Computed values

HSE06+SOC run on SrAl₂Ge₂O₈ (P3̄), CB electrons finished: Seebeck coefficient at 900 K (doping 1e+18 per cm³) = -532 μV/K, Seebeck coefficient at 900 K (doping 1e+19 per cm³) = -335 μV/K, Seebeck coefficient at 900 K (doping 1e+20 per cm³) = -154 μV/K
DFT (r2SCAN) run on scandium zirconium oxide (Sc₂Zr₈O₁₉) (P4̄m2) (remark: signs depend on the cell's orientation) finished: second-harmonic coefficient (d31) = 0.82 pm/V
DFT (r2SCAN) run on Y₅Si₃N₉ (Cmce) finished: electrons per atom (filled shells, Y 4d) = 1.4, band centre from the valence band top (filled shells, Y 4d) = -2.86 eV, electrons per atom (filled shells, Si 3p) = 1.1, band centre from the valence band top (filled shells, Si 3p) = -4.91 eV, electrons per atom (filled shells, N 2p) = 4.4, band centre from the valence band top (filled shells, N 2p) = -2.78 eV
DFT (r2SCAN) run on lithium indium fluoride (LiInF₃), (001) thin film, thickness ≈ 13 Å, indices referred to the ordered cell, Tl substituted for the outermost In finished: density of states within about 0.2 eV of the Fermi level = 0.216 states/eV per atom
DFT (r2SCAN) run on holmium palladium antimonide (Ho₃Pd₈Sb₄) (Fm3̄m) finished: density = 10.69 g/cm³, energy above competing phases = 33 meV/atom, states at Fermi level = 0.57 per eV per atom
r²SCAN+rVV10 run on C₁₆H₂₃N₃O₅ (P1) finished: electron mass (at 5° from the normal to the bc plane) = 2.9 m_e, electron mass (at 2° from b) = 9.8 m_e
DFT (r2SCAN) run on TlPbZrTaO₆(011̄5) surface (R3m) finished: surface energy = 0.85 J/m2
optB88-vdW run on IrNiCu intermetallic (P3m1) finished: density of states within about 0.2 eV of the Fermi level = 1.256 states/eV per atom, mean Fermi velocity = 2.665 10⁵ m/s, spin polarisation near the Fermi level = -13.41 %, largest spin moment on one atom = 0.445 μB